Simulation summary

Compound; Symmetry; Functional; Result
Co₃Lu; R3̄m; HSE06 hybrid DFT; "cell volume V (hexagonal axes) 541.1 Å³; number of formula units Z 9"
Cd₂ZnF₂Br₄; Pmmm; PET-MAD-S 1.6 (machine-learned potential); volume of the unit cell (18 atoms) 515.8 Å³